Simulation summary

| Crystal | Space group | Functional | Remark | Pugh ratio (K/G) | Longitudinal elastic wave velocity (v_l) [km s⁻¹] | Transverse sound velocity [km s⁻¹] | Average elastic wave velocity v_m [km s⁻¹] | Debye temperature [K] | κ_min [W/m·K] |
|---|---|---|---|---|---|---|---|---|---|
| MgPt5Sn | P4/mmm | DFT (r2SCAN) | metallic, and in good metals electrons carry most of the heat | 2.57 | 4.23 | 2.14 | 2.40 | 278 | 0.72 |
| orthorhombic LiSrGe2 | Pnma | DFT (r2SCAN) | metallic, and in good metals electrons carry most of the heat | 1.35 | 4.45 | 2.72 | 3.00 | 313 | 0.68 |
| monoclinic KLaSiS4 | P21/m | r²SCAN+rVV10 | - | 2.31 | 3.76 | 1.97 | 2.20 | 224 | 0.50 |
| orthorhombic C5H5CuN3O5 | Pnma | r²SCAN+rVV10 | - | 3.08 | 4.69 | 2.23 | 2.51 | 348 | 1.1 |